First-principles data

1. K$_2$Si$_2$O$_5$ [Cccm]: DFT-r2SCAN M$_{tot}$ per f.u. 0.00 Bohr magnetons
2. SnCuMg$_2$ [F-43m]: r2SCAN+rVV10 magnetic moment 0.00 μB/formula unit
3. Os$_4$TaTi$_5$ [P4/mmm]: DFT-r2SCAN net magnetic moment 0.00 μB per formula unit
4. galena (PbS): HSEsol net magnetic moment 0.00 μB per formula unit
5. Sr$_3$SiH$_2$ [Pnma]: DFT-r2SCAN total magnetic moment 0.00 μB per formula unit
6. Fe$_2$Ca$_2$SiO$_7$ [P2$_1$]: DFT-r2SCAN magnetic moment 0.00 μB per formula unit
7. Os$_2$Hf [P6$_3$/mmc]: DFT-r2SCAN net magnetic moment 0.00 μB per formula unit
8. VAuO$_4$ [P4$_2$/m]: DFT-PBE total magnetic moment per formula unit 0.00 μB
9. Rh4Ni5 [I4/mmm]: r2SCAN+rVV10 net magnetic moment 7.55 μB per formula unit
10. ZnIrCo$_2$ [P4/mmm]: AM05 (remark: another spin order may be lower) total magnetic moment 3.90 μB per formula unit
11. AlBeAsSe [R3m]: r2SCAN+rVV10 total spin moment 0.00 μB/formula unit
12. GaNiPt$_2$ [P4/mmm]: SCAN magnetic moment 0.89 μB/formula unit
13. ZnCuCaP$_2$ [P2/m]: r2SCAN+rVV10 total moment μ$_{tot}$ 0.00 μB per formula unit
14. MoNbN [P4/nmm]: DFT-r2SCAN net moment per formula unit 0.00 μB
15. NiPd$_5$ [P4/mmm]: DFT (LDA) total moment μ$_{tot}$ 1.92 μB per formula unit
16. Ni$_2$VB$_4$ [Immm]: DFT-r2SCAN total magnetic moment 0.00 μB/formula unit
17. Ga$_3$Ru$_2$Ba [Cmcm]: DFT-r2SCAN M$_{tot}$ per f.u. 0.00 Bohr magnetons
18. Ba3Pu2O7 [C2/m]: r2SCAN+U total moment μ$_{tot}$ 0.00 μB per formula unit
19. RuRhCo2 [P3m1]: DFT-PBE (remark: another spin order may be lower) total spin moment 3.16 μB per formula unit
20. Nb2W3Re3N12 [P-62m]: DFT-PBEsol total spin moment 0.00 μB per formula unit
21. ScDyCaO$_4$ [Pnma]: DFT-r2SCAN (remark: 4f moments left out) total spin moment 0.00 μB per formula unit
22. TiAlN$_2$ [R-3m]: DFT-r2SCAN magnetic moment 0.00 μB/formula unit
23. V$_6$Ta$_2$Ti [P-3m1]: DFT-PBE magnetic moment 0.00 μB per formula unit
24. MoTi$_2$ [I4/mmm]: DFT-r2SCAN net magnetic moment 0.9 μB/formula unit